Calculated properties

r²SCAN gives Na<sub>3</sub>Y(CO<sub>3</sub>)<sub>3</sub> (Ama2) a vibrational free energy (50 K) of 97 meV/atom, a vibrational free energy (100 K) of 95 meV/atom, a vibrational free energy (200 K) of 86 meV/atom, a vibrational free energy (298 K) of 70 meV/atom, a vibrational free energy (600 K) of -11 meV/atom and a vibrational free energy (1000 K) of -168 meV/atom.

r²SCAN with HSE06 band edges predicts that Sn on In's site in In7GaO12 (C2/c) (site 4e at 0 0.71 0.25, in the growth that favours it most) (remark: Its formation energy is below zero at every Fermi level, so either the crystal takes up this defect in bulk, or a competing phase that would limit it isn't listed) has a formation energy with Fermi level at valence band top (charge +1) of -2.99 eV and a formation energy with Fermi level at valence band top (charge 0) of -0.36 eV.

r²SCAN predicts that tantalum cobalt phosphide (Ta<sub>2</sub>CoP) (P2<sub>1</sub>/m) has an elastic constant (C44) of 172 GPa, an elastic constant (C55) of 129 GPa, an elastic constant (C66) of 147 GPa, an elastic constant (C15) of -0.1 GPa, an elastic constant (C25) of 3.3 GPa and an elastic constant (C35) of -30.0 GPa.

r²SCAN gives a (106)-oriented surface of Mg<sub>5</sub>Rh<sub>2</sub>Pt<sub>4</sub>Sn intermetallic (P4/mmm) (remark: on (106), nearest to Rh) a barrier to splitting adsorbed H2S in r2SCAN of 0.06 eV and a transition-state energy for splitting H2S in r2SCAN of -0.69 eV.

r²SCAN+rVV10 gives amorphous Si-N-B (30 at.% N and 8 at.% B, balance Si, 2.474 g/cc) (remark: a learned potential made the glass) a Young's modulus of 143 GPa, a mean bond length of 2.027 Å, a formation energy of -0.354 eV/atom and a pressure of -1.5 GPa.

r²SCAN with HSE06 band edges predicts that largely disordered Au3Cr on amorphous Al2O3 with 7 O/nm² between them (remark: a learned potential made the glass; doubtful) has a hole barrier of 2.431 eV.

HSE gives the In<sub>Zn</sub> defect in zinc rhodium fluoride (ZnRhF<sub>5</sub>) (C2/c) (remark: further charges may be stable) a transition level above valence band (+1/0) of 2.47 eV and a transition level below conduction band (+1/0) of 0.76 eV.

r²SCAN and r²SCAN+rVV10 predicts that bismuth indium sulfide (BiIn<sub>2</sub>S<sub>4</sub>) (P4/nnc) has a highest polar longitudinal frequency of 345 cm-1.

r²SCAN+U gives CaLa<sub>3</sub>Mn<sub>2</sub>TiNbO<sub>12</sub> (P1) a largest atomic moment of 4.18 μB, a magnetisation of 0.00 T and a lead of parallel spins over the best other order of -5 meV per magnetic atom.

HSE06+SOC gives electrons in Cu3N (Pm-3m) a highest power factor over relaxation time (300 K) of 11 ×10¹⁰ W/(m K² s), a highest power factor over relaxation time (600 K) of 30 ×10¹⁰ W/(m K² s) and a highest power factor over relaxation time (900 K) of 54 ×10¹⁰ W/(m K² s).

r²SCAN predicts that barium lanthanum palladium oxide (Ba<sub>4</sub>LaPd<sub>3</sub>O<sub>12</sub>) (C2/m) has an electrons per atom (filled shells, Pd 4d) of 7.8, a band centre from the Fermi level (filled shells, Pd 4d) of -3.87 eV, an electrons per atom (filled shells, O 2p) of 5.0 and a band centre from the Fermi level (filled shells, O 2p) of -2.17 eV.

MACE-MPA-0 (machine-learned potential) predicts that Mg<sub>5</sub>Pt<sub>6</sub>Al intermetallic (Immm) has a volume of 15.6 Å³/atom.

r²SCAN gives gadolinium vanadium oxide (GdV<sub>2</sub>O<sub>4</sub>) (I4<sub>1</sub>/amd) a free path beyond which half of the heat is carried at 300 K by the Boltzmann equation in r2SCAN of 31.6 nm, a share of the heat-carrying phonons' scattering that is by four-phonon collisions at 300 K by the Boltzmann equation in r2SCAN of 7.6 % and a share of the lattice thermal conductivity in r2SCAN at 300 K that is left in grains of 50 nm of 60.9 %.

r²SCAN+rVV10 gives tin tungsten oxide (Sn<sub>2</sub>WO<sub>5</sub>) (P2<sub>1</sub>/c) (600 K) a lattice thermal conductivity of 0.86 W/(m K), an isotopically pure lattice thermal conductivity of 0.86 W/(m K), a lattice thermal conductivity in 100 nm grains of 0.81 W/(m K), a lattice thermal diffusivity of 0.36 mm²/s, an isochoric heat capacity of 2.36 MJ/(m³ K) and a heat capacity weighted anharmonic linewidth percent of frequency of 8.0.

SevenNet-l3i5 (machine-learned potential) gives Co<sub>7</sub>Ag<sub>5</sub>Cu<sub>2</sub> intermetallic (P3m1) an elastic constant C44 of 31.11 GPa and a Poisson's ratio (Hill average) of 0.370.

r²SCAN+U+rVV10 gives Sn<sub>2</sub>Sb<sub>2</sub>O<sub>6</sub>(C<sub>2</sub>O<sub>4</sub>) (C2/m) a volume of 14.1 Å³/atom.

DFT-LDA predicts that hafnium zirconium nitride (Hf<sub>4</sub>Zr<sub>3</sub>N<sub>8</sub>) (C2/m) has a bulk modulus of 260 GPa.

r²SCAN+rVV10 predicts that silver bismuth sulfide (AgBiS<sub>2</sub>) (R-3m) has a theoretical band gap of 1.51 eV. Measurements on AgBiS2 (cubic distorted rocksalt, Fm-3m) find an optical gap of 0.9 eV (bulk).

r²SCAN gives Ti4Nb3Pt2 (P-3m1) an interband ε2 (0.5 eV) of 64, an interband ε2 (0.75 eV) of 62, an interband ε2 (1 eV) of 59, an interband ε2 (1.25 eV) of 60, an interband ε2 (1.5 eV) of 61 and an interband ε2 (2 eV) of 37.

optB86b-vdW gives TaTe2I2 (C2/m) a density of 7.25 g/cm³, an energy above competing phases of 57 meV/atom and a states at Fermi level of 0.42 per eV per atom.

r²SCAN gives LaRh2In5 (Immm) a shear modulus of 25.3 GPa, a Young's modulus of 68.7 GPa, a Poisson ratio of 0.36, a density of 8.45 g/cm³, a hydrostatic bulk modulus of 77.0 GPa and a universal anisotropy index of 1.3.

HSE06+SOC predicts that an Al<sub>0.25</sub>In<sub>0.75</sub>As/AlSb<sub>0.5625</sub>As<sub>0.4375</sub> heterostructure, coherently strained to (110)-oriented InP has an electron barrier from the first layer into the second of 0.598 eV, a hole barrier from the first layer into the second of -0.099 eV, a theoretical first layer's gap of 0.900 eV and a theoretical second layer's gap of 1.399 eV.

r²SCAN with HSE06 band edges predicts that the N<sub>O</sub> defect in Na<sub>4</sub>GeO<sub>4</sub> (P-1) (2i site at (0.35, 0.85, 0.93)) has a transition level above valence band (+1/0) of 1.19 eV, a transition level below conduction band (+1/0) of 3.47 eV, a transition level above valence band (0/-1) of 3.17 eV and a transition level below conduction band (0/-1) of 1.48 eV.

r²SCAN predicts that a (010)-oriented surface of triclinic RbNbO<sub>3</sub> (top layer a half-occupied layer of Rb, then O) has a tensile surface stress averaged over directions of 0.0 N/m.